First-principles data

crystal & symmetry & theory & optical reflectivity R at 450 nm [%] & optical reflectivity R at 550 nm [%] & optical reflectivity R at 633 nm [%] & optical reflectivity R at 650 nm [%] \\
\hline
La4SbSe2S & Imma, no. 74 & r²SCAN+rVV10 & 25 & 22 & 15 & 14 \\
Cr3AsN & I4/mcm & r²SCAN & 48 & 49 & 50 & 51 \\
DyRh3Si2 & P6/mmm & r²SCAN & 42 & 66 & 62 & 62 \\
Fe2CuGa & P4/mmm & r²SCAN & 53 & 56 & 57 & 57 \\
PTeO5 & Pnma & r²SCAN & 8 & 15 & 33 & 33 \\
RhIr5B4 & C2/m & r²SCAN & 45 & 54 & 57 & 57 \\
HfZr2Au & P4mm & r²SCAN & 54 & 63 & 66 & 66 \\
ordered MgIn0.2Ga0.8 & P4/mmm, no. 123 & r²SCAN & 71 & 70 & 94 & 95 \\